DFT results

Formula & Symmetry & Method & Remark & Net moment [μB per formula unit] \\
\hline
Ni2Si & I4/mmm & DFT (PBE) & - & 0.00 \\
PrNi7 & C2/m & r2SCAN meta-GGA & 4f moments left out & 3.35 \\
SnGeS2 & P21/m & vdW-DF3-opt2 & - & 0.00 \\
CrNi5 & Cmmm & DFT-LDA & - & 1.44 \\
Ca3MnFe2O8 & P21 & r²SCAN+U & - & 0.00 \\
HfZr2C3 & P-3m1 & r2SCAN meta-GGA & - & 0.00 \\
perovskite KCoF3 & Pm-3m & r²SCANh & in its own antiferromagnetic order & 0.00 \\
VBO3 & C2/c & DFT (PBE) & - & 0.64 \\
ZrMoO4 & P21/c & SCAN & the magnetic order is undecided & 0.00 \\
Ga31O45(BO3) & R3 & B3LYP & - & 0.00 \\
Ga8BiAs7 & F-43m & r²SCAN+rVV10 & - & 0.00 \\
SnSbTe3 & R3m & r²SCAN+rVV10 & - & 0.00 \\